| compound | space group | method | estimated depth of Ce³⁺'s 5d level below the conduction band [eV] |
|---|---|---|---|
| Lu3AlO6 | R-3 | PBEsol, at the ground state's structure | 0.34 |